DFT results

Task: estimate the r2SCAN meta-GGA result for VCrNi2Si2 [P21/m].
Answer: unit cell volume 146.2 Å³ and number of formula units Z 2

Task: estimate the DFT (PBEsol) result for F8 Na3 Ta1 [C2/c].
Answer: unit cell volume 593.0 Å³ and number of atoms in the cell 48

Q: What does r2SCAN meta-GGA give for Al7 B1 N8 [Cm]?
A: The unit cell volume is 313.9 Å³ and the number of formula units Z is 2.

Task: estimate the DFT (PBEsol) result for Cd1 Mg1 S2 [Cm].
Answer: unit cell volume 377.8 Å³ and number of formula units Z 4

Q: What does SevenNet-l3i5 (machine-learned potential) give for ScIn2AlN4 [P4/mmm]?
A: The unit cell volume (8 atoms) is 94.11 Å³.

Task: estimate the DFT (PBEsol) result for Mg1 N2 Re1 [P63/mmc].
Answer: unit cell volume (Z = 2) 77.55 Å³

Task: estimate the r2SCAN meta-GGA result for La2GaSe [R-3m].
Answer: unit cell volume (hexagonal axes) 360.8 Å³, number of atoms in the cell 12 and volume per atom 30.07 Å³

Q: What does optPBE-vdW give for Mo1 Ta7 [P4/mmm]?
A: The unit cell volume (8 atoms) is 144.0 Å³.

Q: What does SevenNet-l3i5 (machine-learned potential) give for Al1 Dy1 Zn1 [P-62m]?
A: The unit cell volume (Z = 3) is 182.8 Å³.

Q: What does r2SCAN meta-GGA give for PdGe2Te3Se [R-3m]?
A: The unit cell volume (hexagonal axes) is 1082 Å³, the number of atoms in the cell is 42 and the volume per atom is 25.75 Å³.

Q: What does r²SCAN+rVV10 give for Br3 Cs1 Nb1 [P63/mmc]?
A: The unit cell volume is 312.1 Å³ and the number of formula units Z is 2.

Task: estimate the r²SCAN+rVV10 result for hexagonal CsCdCl3 [P63/mmc].
Answer: unit cell volume 866.7 Å³ and number of formula units Z 6